Formula	Symmetry	Theory	Remark	Effective mass of electrons [m_0]
AgGaHg2Se4	#121	DFT-HSE06	-	0.05
CaN4SrZr2	#99	DFT-PBEsol	doubtful	0.31